{"formula": "HgIn", "sg": "R-3m, No. 166", "xc": "DFT (PBEsol)", "net magnetic moment [μB per formula unit]": 0.00}
{"formula": "Fe9PtNi2", "sg": "P4/mmm", "xc": "WC", "remark": "another spin order may be lower", "net magnetic moment [μB per formula unit]": 24.83}
{"formula": "BeUO₄", "sg": "I4₁/amd, No. 141", "xc": "DFT (r2SCAN)", "net magnetic moment [μB per formula unit]": 0.00}
{"formula": "CuIn₅Te₈", "sg": "P-42m, No. 111", "xc": "r²SCAN+rVV10", "net magnetic moment [μB per formula unit]": 0.00}
{"formula": "Rh₃₆PtSn₂₃", "sg": "R3, No. 146", "xc": "DFT (r2SCAN)", "net magnetic moment [μB per formula unit]": 0.00}
{"formula": "Mo2GeC", "sg": "R-3m", "xc": "DFT (r2SCAN)", "net magnetic moment [μB per formula unit]": 0.00}
{"formula": "Hf₄PtCo", "sg": "P4/mmm, No. 123", "xc": "rMS-RPBEl", "remark": "another spin order may be lower", "net magnetic moment [μB per formula unit]": 0.89}
{"formula": "LaMnNP", "sg": "P4/nmm, No. 129", "xc": "hybrid DFT (HSE06)", "net magnetic moment [μB per formula unit]": 1.90}
{"formula": "CeRuAl", "sg": "Pnma", "xc": "DFT (r2SCAN)", "net magnetic moment [μB per formula unit]": 0.00}
{"formula": "Sr₂MnO₃", "sg": "Pnma, No. 62", "xc": "r²SCAN+U", "net magnetic moment [μB per formula unit]": 0.00}
{"formula": "Ca₄Al₁₅", "sg": "R-3m, No. 166", "xc": "DFT (r2SCAN)", "net magnetic moment [μB per formula unit]": 0.00}
{"formula": "BaMg₂Sb₂", "sg": "P-3m1, No. 164", "xc": "rev-vdW-DF2", "net magnetic moment [μB per formula unit]": 0.00}
{"formula": "Y₂NiGe₃", "sg": "P6/mmm, No. 191", "xc": "DFT (r2SCAN)", "net magnetic moment [μB per formula unit]": 0.00}
{"formula": "ZrTaGa₄", "sg": "I-4m2, No. 119", "xc": "DFT (r2SCAN)", "net magnetic moment [μB per formula unit]": 0.00}
{"formula": "indium antimonide-I", "xc": "DFT (r2SCAN)", "net magnetic moment [μB per formula unit]": 0.00}
{"formula": "VBO₄", "sg": "I4₁/amd, No. 141", "xc": "hybrid DFT (HSE06)", "net magnetic moment [μB per formula unit]": 0.00}